Simulation summary

[PET-OMat-S (machine-learned potential)] CoNiCu₄ (P2/m): unit cell volume = 68.48 Å³, number of formula units Z = 1, volume per atom = 11.41 Å³
[MACE-MPA-0 (machine-learned potential)] GaInAsSb (P3m1): cell volume V = 119.2 Å³, number of atoms in the cell = 4
[r2SCAN+U] Li₄V₃O₈ (R-3m): cell volume V (hexagonal axes) = 405.4 Å³, number of formula units Z = 3
[r2SCAN] SrCaZnBiAs (Cmc21): unit cell volume (Z = 4) = 560.3 Å³
[r2SCAN] tetragonal SiS₂ (I-42d): unit-cell volume (Z = 4) = 267.4 Å³
[r2SCAN] RhPtZn₂ (Fm-3m): cell volume V = 218.1 Å³, number of formula units Z = 4
[PET-OMat-S (machine-learned potential)] Nb₈Fe (I4/mmm): unit cell volume = 314.5 Å³, number of formula units Z = 2
[PET-MAD-S 1.6+D3(BJ) (machine-learned potential)] BaGa₂H₆ (R3m): unit cell volume (hexagonal axes, Z = 3) = 431.6 Å³, volume per atom = 15.99 Å³